First-principles data

1. tetragonal NiCd8 (space group #139): DFT-r2SCAN unit cell volume (Z = 2) 355.9 Å³
2. tetragonal Zr2TiAu (space group #131): r2SCAN+SOC unit cell volume 155.3 Å³, number of atoms in the cell 8, volume per atom 19.42 Å³
3. orthorhombic ordered Hf0.25Ti1.75N (space group #44): DFT-PBEsol unit cell volume (24 atoms) 298.4 Å³
4. TiFe3O6 (space group R3): DFT-PBE unit cell volume (hexagonal axes) 309.0 Å³, number of formula units Z 3
5. Ba2ScPt7As3 (space group I-4m2): DFT-r2SCAN unit cell volume 515.8 Å³, number of atoms in the cell 26
6. B4 ZnO: PET-OMAD-S (machine-learned potential) unit cell volume (4 atoms) 47.24 Å³, volume per atom 11.81 Å³
7. tetragonal AgSO4 (space group #82): DFT-r2SCAN unit cell volume 162.6 Å³, number of formula units Z 2
8. trigonal In7Zn2 (space group #162): DFT-PBEsol unit cell volume (Z = 1) 210.3 Å³, volume per atom 23.37 Å³
9. Be2Au (space group Fd-3m): DFT-HSE06 unit cell volume (Z = 8) 261.8 Å³, volume per atom 10.91 Å³
10. monoclinic La4SiTeSe2 (space group #10): r2SCAN+rVV10 unit cell volume (8 atoms) 241.8 Å³
11. Mg2ZnCd2O5 (space group Imm2): TM unit cell volume 270.6 Å³, number of formula units Z 2
12. Sr3In2F12 (space group P4/mbm): DFT-r2SCAN unit cell volume (Z = 2) 453.6 Å³
13. TeSeO4 (space group Ima2): r2SCAN+rVV10 unit cell volume 363.8 Å³, number of formula units Z 4
14. monoclinic YIn3Ga3AlN8 (space group #6): DFT-PBE unit cell volume (Z = 1) 223.7 Å³, volume per atom 13.98 Å³
15. A15 V3Ir (space group Pm-3n): r2SCAN+D3(BJ) unit cell volume (Z = 2) 105.9 Å³
16. L12 ZrPt3 (space group Pm-3m): MACE-MPA-0 (machine-learned potential) unit cell volume 66.37 Å³, number of atoms in the cell 4
17. InGaAs2 (space group Amm2): DFT-r2SCAN unit cell volume (32 atoms) 815.9 Å³
18. tetragonal ordered Cd0.6Zn0.4Se0.2Te0.8 (space group #119): DFT-r2SCAN unit cell volume (20 atoms) 622.7 Å³
19. monoclinic Cs3BAs2 (space group #15): DFT-PBE unit cell volume (Z = 4) 977.0 Å³
20. trigonal Zr2Ge2N5 (space group #164): DFT-r2SCAN unit cell volume 109.9 Å³, number of atoms in the cell 9
21. rhombohedral Na3Ni4Se8 (space group #166): r2SCAN+rVV10 unit cell volume (hexagonal axes, Z = 3) 909.5 Å³, volume per atom 20.21 Å³
22. hexagonal Mg4IrPtIn2 (space group #187): DFT (LDA) unit cell volume 149.7 Å³, number of formula units Z 1
23. monoclinic HfTiSe2Te2 (space group #6): HSE06+D3(BJ) unit cell volume 145.2 Å³, number of formula units Z 1, volume per atom 24.20 Å³
24. monoclinic ordered K3CuI0.5Br1.5 (space group #5): DFT-HSE06 unit cell volume 958.8 Å³, number of atoms in the cell 24